Computed values

crystal, symmetry, case, theory, remark, result
orthorhombic NH4I3, "Pnma, orthorhombic", -, r²SCAN + SOC, -, valence-band spin splitting 0.00 meV; valence-band spin-splitting coefficient α 0.00 eV Å; CB spin splitting 0.00 meV; SOC-induced spin-splitting parameter α (conduction band) 0.00 eV Å
rhombohedral ordered Hg0.25Zn0.75S0.75Te0.25, "R3m, rhombohedral", "ε_[1-100] = -1.6%, uniaxial", HSE06 hybrid DFT, doubtful: the gap is so narrow that the bands may be crossed or inverted, computed energy gap 0.09 eV
rhombohedral ordered Mg0.5Hg0.25Zn0.25S, "R3m, rhombohedral", -, DFT (PBEsol), -, "elastic stiffness constant C13 43.29 GPa; elastic stiffness constant C33 103.3 GPa; elastic stiffness constant C44 15.90 GPa; ν_VRH 0.360; aggregate compressional wave velocity V_P 4.607 km s⁻¹; speed of sound (shear waves, polycrystal) 2.152 km s⁻¹"
tetragonal YCo2Si2, "I4/mmm, tetragonal", -, DFT (PBEsol), -, DOS within ~0.4 eV of E_F 0.608 states/eV per atom
tetragonal NbPdNO, "P4/nmm, tetragonal", with the lattice vectors of NbNiNO, LDA (VWN), -, DOS within ~0.2 eV of E_F 0.384 states/eV per atom
trigonal RbLiGeF6, "P312, trigonal", -, PET-MAD-S 1.6 (machine-learned potential), -, lowest ω_opt(Γ) (< 0 if imaginary) 67.46 cm^-1
orthorhombic HfPSe, "Immm, orthorhombic", -, r2SCAN meta-GGA, -, Hf 5d projected DOS at the Fermi level (states/eV per Hf atom) 0.19; P 3p projected DOS at the Fermi level (states/eV per P atom) 0.14; Se 4p projected DOS at the Fermi level (states/eV per Se atom) 0.072
hexagonal Hf6RuSb2, "P-62m, hexagonal", -, r2SCAN meta-GGA, -, ε at σ_max in tension 31 %; σ_ideal (tension ∥ c) 19.0 GPa